Q: What does r²SCAN give for TiRh6Ge (P4/mmm)?
A: The cell volume per atom is 14 Å³/atom.

Task: estimate the GGA-PBEsol result for KAlTe<sub>2</sub> (Cccm).
Answer: cell volume per atom 35 Å³/atom